| formula | space group | case | functional | change in total magnetization of the cell upon insertion of one He atom [Bohr magnetons] |
|---|---|---|---|---|
| Zr8Pb5C6 | P2/m, no. 10 | He interstitial | r²SCAN | 0.00 |